First-principles data

Compound  Space group  Method  Interband ε<sub>2</sub> averaged over 800–2500 nm
LiTmSn  P6<sub>3</sub>mc  r2SCAN  13
La<sub>2</sub>Pd<sub>3</sub>CuAs<sub>4</sub>  P-4m2  r2SCAN  30
zinc telluride (ZnTe)  Cmcm  r2SCAN+rVV10  1.5
La<sub>3</sub>ScTe<sub>4</sub>  Cmmm  r2SCAN+rVV10  4.2
Zr5Ga6  Cmmm  r2SCAN  27
Pt2Cu3  C2/m  r2SCAN  41
SrMgZnGa<sub>2</sub>  I-4m2  r2SCAN  15
HfCo<sub>2</sub>P<sub>2</sub>  I4/mmm  r2SCAN  39
ordered NiGa<sub>0.75</sub>Al<sub>0.25</sub>  R3  r2SCAN  39
Ba21Al40  P31m  r2SCAN  40
La<sub>2</sub>RhPtGe<sub>4</sub>  Amm2  r2SCAN  25
HoPtGe  Pnma  r2SCAN  20